When hole-type charge carriers in tetragonal AgCd$_2$InSe$_4$ (space group I$\bar{4}$2m) is calculated with HSE06 with spin–orbit coupling, the highest power factor over relaxation time (with a coefficient of at least 100 microvolt per K, 300 K) is 6.6 ×10¹⁰ W/(m K² s) and the highest power factor over relaxation time (with a coefficient of at least 100 microvolt per K, 600 K) is 24 ×10¹⁰ W/(m K² s).
When K2Pu2ZrSe6 (space group C2/m) is calculated with r²SCAN+rVV10, the electrons per atom (filled shells, Se 4p) is 4.6 and the band centre from the valence band top (filled shells, Se 4p) is -2.77 eV.
When Si vacancy in Cu2MgSiTe3S (space group Cm) is calculated with DFT-HSE06 (remark: further charges may be stable), the transition level above valence band (+2/0) is 0.30 eV, the transition level below conduction band (+2/0) is 1.42 eV, the transition level above valence band (0/-1) is 0.60 eV, the transition level below conduction band (0/-1) is 1.12 eV, the transition level above valence band (-1/-2) is 1.06 eV and the transition level below conduction band (-1/-2) is 0.66 eV.
When free carriers (electrons) in orthorhombic HfP$_2$S$_6$ (space group Fdd2) is calculated with r²SCAN with spin–orbit coupling, the Seebeck coefficient at 300 K (doping 1e+18 per cm³) is -627 μV/K, the Seebeck coefficient at 300 K (doping 1e+19 per cm³) is -430 μV/K, the Seebeck coefficient at 300 K (doping 1e+20 per cm³) is -238 μV/K and the Seebeck coefficient at 300 K (doping 1e+21 per cm³) is -79 μV/K.
When orthorhombic LaTiSb$_3$ (space group Pbcm) is calculated with r²SCAN+rVV10, the electrons per atom (filled shells, La 5d) is 2.2, the electrons per atom (filled shells, La 4f) is 0.2, the band centre from the Fermi level (filled shells, La 4f) is -1.69 eV, the electrons per atom (filled shells, Ti 3d) is 2.9, the band centre from the Fermi level (filled shells, Ti 3d) is -1.69 eV and the electrons per atom (filled shells, Sb 5s) is 1.6.
We ran r²SCAN with HSE06 band edges on a V$_{\mathrm{Ru}}$ center in monoclinic RuSbS (space group P2$_1$/c) (remark: further charges may be stable) and found that its zero phonon line (hole capture at charge -1) is 0.89 eV, its relaxation energy (hole capture at charge -1) is 0.13 eV, its mean phonon energy (hole capture at charge -1) is 28 meV, its lower bound on the Huang Rhys factor (hole capture at charge -1) is 4.5, its classical barrier to nonradiative capture (hole capture at charge -1) is 1.18 eV and its emission peak if radiative (hole capture at charge -1) is 0.77 eV.
We ran DFT-HSE06 on Cu$_{\mathrm{Zn}}$-Na$_{\mathrm{Zn}}$ in zincite (zinc oxide) and found that its transition level above valence band (0/-1) is 0.70 eV and its transition level below conduction band (0/-1) is 1.83 eV.
We ran DFT-PBEsol on AlGaSe5 (space group I-4) and found that its formation energy is -0.47 eV/atom.
We ran DFT-r2SCAN on orthorhombic BaTm$_2$ZnO$_5$ (space group Pnma) and found that its electron Frohlich coupling is 2.44, its electron polaron binding is 155 meV, its electron polaron mass is 1.2 m_e, its hole Frohlich coupling is 3.22, its hole polaron binding is 205 meV and its hole polaron mass is 2.8 m_e.
We ran DFT-r2SCAN on BaSrAuGe2Si (space group Fmmm) and found that its volume is 26.0 Å³/atom.
We ran DFT-r2SCAN on rhombohedral Hf$_2$Ru$_3$Sb$_2$ (space group R3m) (absolute temperature 300 K) and found that its cubic forces at classical thermal displacements percent of harmonic is 12, its four phonon percent of heat carrying phonons scattering is 3 and its tunnelling percent of conductivity is 1.
When Tl2HfCl6 (space group Fm-3m) is calculated with r²SCAN+rVV10 shifted to the HSE06 gap, the onset of direct absorption at 10 per μm is 5.59 eV, the direct absorption at 589 nm is 0.00 per μm and the efficiency of an ideal solar cell 0.5 μm thick by direct absorption is 0.0 %.
We ran r²SCAN+rVV10 on TlCl(100) on a BaSrTi$_2$O$_6$(110) [perovskite (100)] substrate and found that its work of separation is 0.67 J/m², its shortest distance across is 2.67 Å and its interface dipole is -0.97 eV.
We ran DFT-r2SCAN on a tetragonal LaAu$_2$Si$_2$(101) slab (space group I4/mmm) (terminated by La over Au) and found that its work function is 2.15 eV.
When hole-type charge carriers in monoclinic Rb$_5$SiO$_4$(OH) (space group C2/m) is calculated with HSE06 with spin–orbit coupling (remark: The holes are so heavy that they may hop rather than move in bands, which the calculation assumes), the Seebeck coefficient at 900 K (doping 1e+18 per cm³) is 838 μV/K, the Seebeck coefficient at 900 K (doping 1e+19 per cm³) is 640 μV/K, the Seebeck coefficient at 900 K (doping 1e+20 per cm³) is 441 μV/K and the Seebeck coefficient at 900 K (doping 1e+21 per cm³) is 241 μV/K.
We ran DFT-r2SCAN on triclinic Ag$_9$BS$_6$ (space group P1) and found that its shear modulus is 14.5 GPa, its Young's modulus is 40.1 GPa, its Poisson ratio is 0.38, its density is 6.51 g/cm³, its hydrostatic bulk modulus is 56.4 GPa and its universal anisotropy index is 0.27.
We ran DFT-r2SCAN on NdPd4As2 (space group P42/mnm, #136) and found that its width of the hyperbolic range of photon energy is 0.00 eV, its chroma C* is 7, its lightness L* is 77, its redness a* is 6, its yellowness b* is 5 and its least plasma energy over polarisations is 3.01 eV.
When a substitutional manganese impurity at the yttrium site in Y2Se3 (space group Fddd, orthorhombic) (16g site at (0.12, 0.12, 0.04)) is calculated with r²SCAN+rVV10 with HSE06 band edges, the transition level above valence band (+1/0) is 0.43 eV, the transition level below conduction band (+1/0) is 1.64 eV, the transition level above valence band (0/-1) is 0.93 eV and the transition level below conduction band (0/-1) is 1.15 eV.
We ran r²SCAN+rVV10 on PtSi(011) on a BaZnO$_2$(0001) substrate, lattice match 2 (remark: this method failed a lab check: work of separation) and found that its work of separation is 2.14 J/m².
When a neutral O interstitial in HfMo2N3 (space group P6322) (36-atom cell) is calculated with r²SCAN+D3(BJ), the density of states within about 0.4 eV of the Fermi level is 0.319 states/eV per atom.
When monoclinic BaSr$_5$S$_6$ (space group C2/m) (absolute temperature 600 K) is calculated with r²SCAN+rVV10, the frequency below which heat is carried in 100 nm grains (50%) is 64 cm-1 and the frequency below which heat is carried in 100 nm grains (90%) is 138 cm-1.
We ran r²SCAN+rVV10 with HSE06 band edges on InBr(010) on BaO(100) and found that its valence offset (film less substrate) is 1.07 eV and its conduction offset (film less substrate) is -0.855 eV.
When tetragonal MnRh$_5$Zn$_2$ (space group I4/mmm) is calculated with r²SCAN with spin–orbit coupling, the magnetic anisotropy constant is 0.50 MJ/m³ and the magnetic anisotropy energy is 0.34 meV per magnetic atom.
When amorphous SiO2/HfO2 with an oxide layer of Dy is calculated with DFT-r2SCAN (remark: a learned potential made the glass), the threshold shift is -0.351 V, the added thickness is 2.50 Å and the energy per cation from its crystalline oxide is -0.064 eV.